Computed values

Bi2CuO4 (I4/mmm) was studied in GGA-PBEsol, where its calculated band-gap energy equals 0.00 eV. In the lab, Bi2CuO4 (P4/ncc) shows a band gap of 1.7 eV.

Within r²SCAN, C2 P1 Sb1 Ti4 (P-6m2, #187) is found to have a calculated electronic band gap Eg with SOC included of 0.00 eV.

Mg1 Mo1 O4 (I41/a, #88) was studied in GGA-PBEsol (remark: without LO-TO splitting), where its ω_max(Γ) equals 856 1/cm.

Within HSE, W incorporated on the Pa sublattice (WPa) in Pa1 Rb1 S3 (Pm-3m, #221) is found to have a (0/+) charge transition level above the VBM of 0.74 eV, a (0/+) charge transition level below the CBM of 1.38 eV, a (-/0) charge transition level above the VBM of 0.81 eV, a (-/0) charge transition level below the CBM of 1.32 eV, a (2-/-) charge transition level above the VBM of 1.02 eV and a (2-/-) charge transition level below the CBM of 1.10 eV.